DFT results

Y2Zn4HfO4S5 in P-4m2 / r²SCAN, harmonic / r2SCAN frequency of the lowest optical mode at Γ (negative values denote imaginary frequencies): 37 cm⁻¹ / r2SCAN frequency of the highest-lying Γ phonon before the LO-TO correction: 659 cm⁻¹ / lowest cell-doubling phonon frequency (r2SCAN, negative if imaginary): -168 cm⁻¹ / frequency of the most unstable phonon mode from r2SCAN (negative, or 0 if all modes are stable): -168 cm⁻¹ / highest lattice vibrational frequency from the r2SCAN meta-GGA: 676 cm⁻¹
calcium zinc oxide (Ca5ZnO6) in C2/m / r²SCAN+rVV10, harmonic / r2SCAN frequency of the lowest optical mode at Γ (negative values denote imaginary frequencies): 63 cm⁻¹ / r2SCAN frequency of the highest-lying Γ phonon before the LO-TO correction: 503 cm⁻¹ / lowest cell-doubling phonon frequency (r2SCAN, negative if imaginary): 46 cm⁻¹ / frequency of the most unstable phonon mode from r2SCAN (negative, or 0 if all modes are stable): 0 cm⁻¹ / highest lattice vibrational frequency from the r2SCAN meta-GGA: 583 cm⁻¹ / centre of gravity of the r²SCAN vibrational density of states: 290 cm⁻¹